Crystal & Space group & System & Theory & Remark & Result \\
\hline
monolayer phosphorene on IrO2(110) & - & - & r2SCAN+rVV10 with HSE06 band edges & the sheet didn't stay whole; this method failed a lab check: a barrier's change between two contacts, against spectra & Schottky barrier height for electrons 0.306 eV; Schottky barrier height for holes 1.21 eV \\
InScSe$_{2}$ & R3m, #160 & conduction-band electrons & r2SCAN + SOC & The undoped crystal's own electrons and holes change the coefficient by 10 μV/K or more up to 10¹⁹ per cm³ at 300 K, up to 10²⁰ at 600 K and up to 10²⁰ at 900 K, and the second set's often at heavier doping and lower temperature too. Those values hang on the gap, and on giving electrons and holes the same relaxation time. r2SCAN usually makes a gap too narrow. HSE06 gives these bands a gap of 0.36 eV & thermoelectric power at 300 K and a carrier density of 1e+18 cm⁻³ -46 μV/K; thermoelectric power at 300 K and a carrier density of 1e+19 cm⁻³ -230 μV/K; thermoelectric power at 300 K and a carrier density of 1e+20 cm⁻³ -140 μV/K; thermoelectric power at 300 K and a carrier density of 1e+21 cm⁻³ -43 μV/K \\
Ba$_{2}$LaO$_{6}$Ta & R$\bar{3}$, #148 & -1% biaxial strain in the (11-20) plane & HSE06 & - & atomic volume 15.9 Å³ per atom \\
H$_{2}$I$_{2}$OPb$_{2}$S & Cm, #8 & - & rVV10 & - & lowest q = 0 optical phonon frequency ν$_{opt}$ (minus sign if imaginary) 18.53 1/cm \\
manganese aluminum oxide spinel & Fd$\bar{3}$m, #227 & - & HSE06 & - & calculated VBM–CBM gap 4.59 eV \\
CsMo3Se3 & P63/m & - & r2SCAN+rVV10 & - & visible light transmission (VLT) through a 10 nm film 41 %; hyperbolic bandwidth 0.43 eV; average interband ε₂ between 800 and 2500 nm 0.39 \\
AsO$_{6}$PbSb & P312, #149 & - & GW (G₀W₀@r2SCAN) & - & calculated VBM–CBM gap 4.29 eV \\
Cs$_{2}$F$_{6}$NdRb & P2$_{1}$/c, #14 & - & HSE06 & 4f levels left out & calculated VBM–CBM gap 8.31 eV \\